Calculated properties

the Si(001)–ZrSi interface, with interfacial P was studied in r2SCAN, where its areal energy density of the interface equals 1.40 J/m2.
Within r2SCAN, the 4H-SiC(0001)–Zr₃Au interface is found to have an areal energy density of the interface of 0.81 J/m2.